First-principles data

Task: estimate the HSE06 + SOC result for hole-type charge carriers in BaB2S4 in Cc, monoclinic.
Answer: Seebeck coefficient α for a doping density of 1e+18/cm³ at 300 K 694 uV/K, Seebeck coefficient α for a doping density of 1e+19/cm³ at 300 K 496 uV/K, Seebeck coefficient α for a doping density of 1e+20/cm³ at 300 K 304 uV/K and Seebeck coefficient α for a doping density of 1e+21/cm³ at 300 K 135 uV/K

Task: estimate the r2SCAN meta-GGA result for Cs8KYZr3Sb4As4 in C2, monoclinic.
Answer: cell volume per atom 44 Å3/atom